Formula  Space group  Functional  Result
BaRh2Ga2  I4/mmm, no. 139  r2SCAN  energy above hull (E_hull) 37 meV/atom; cohesive energy of the solid 4.43 eV/atom; electronic DOS g(EF) 0.29 per eV per atom; Sommerfeld parameter γ from the bare DOS at EF 3.40 mJ/(mol K²); mass density 7.73 g cm⁻³
TiWP2  Imm2, no. 44  r2SCAN  energy above hull (E_hull) 0.0 meV/atom; cohesive energy of the solid 5.74 eV/atom; electronic DOS g(EF) 0.08 per eV per atom; Sommerfeld parameter γ from the bare DOS at EF 0.80 mJ/(mol K²); mass density 8.29 g cm⁻³; E_form (SOC) -0.865 eV/atom
Ca2Rh2Ga3  C2/m, no. 12  r2SCAN  energy above hull (E_hull) 16 meV/atom; cohesive energy of the solid 4.09 eV/atom; electronic DOS g(EF) 0.36 per eV per atom; Sommerfeld parameter γ from the bare DOS at EF 5.88 mJ/(mol K²); mass density 6.05 g cm⁻³
TaNiZn  Pmma, no. 51  r2SCAN  energy above hull (E_hull) 70 meV/atom; cohesive energy of the solid 4.86 eV/atom; electronic DOS g(EF) 0.44 per eV per atom; Sommerfeld parameter γ from the bare DOS at EF 3.09 mJ/(mol K²); mass density 12.17 g cm⁻³; E_form (SOC) -0.170 eV/atom
Pd6GeSi2  P-62m  r2SCAN  energy above hull (E_hull) 37 meV/atom; cohesive energy of the solid 4.81 eV/atom; electronic DOS g(EF) 0.20 per eV per atom; Sommerfeld parameter γ from the bare DOS at EF 4.14 mJ/(mol K²); mass density 9.78 g cm⁻³
Ba3Pd2Zn4  C2/m, no. 12  r2SCAN  energy above hull (E_hull) 33 meV/atom; cohesive energy of the solid 2.66 eV/atom; electronic DOS g(EF) 0.68 per eV per atom; Sommerfeld parameter γ from the bare DOS at EF 14.40 mJ/(mol K²); mass density 6.02 g cm⁻³
Mo5Cr11  Pm, no. 6  r2SCAN  energy above hull (E_hull) 115 meV/atom; cohesive energy of the solid 4.04 eV/atom; electronic DOS g(EF) 0.22 per eV per atom; Sommerfeld parameter γ from the bare DOS at EF 8.5 mJ/(mol K²); mass density 7.90 g cm⁻³
Pu2H3Cl  P-3m1, no. 164  r2SCAN  energy above hull (E_hull) 58 meV/atom; cohesive energy of the solid 3.46 eV/atom; electronic DOS g(EF) 0.57 per eV per atom; Sommerfeld parameter γ from the bare DOS at EF 8.10 mJ/(mol K²); mass density 9.87 g cm⁻³; E_form (SOC) -0.936 eV/atom